First-principles data

Q: What does r2SCAN+rVV10 give for the monoclinic Zn$_{3}$Mo$_{2}$O$_{9}$(001)/rhombohedral NaTmS$_{2}$(0001) interface?
A: The work of separation is 0.66 J/m², the shortest distance across is 2.28 Å and the interface dipole is 2.22 eV.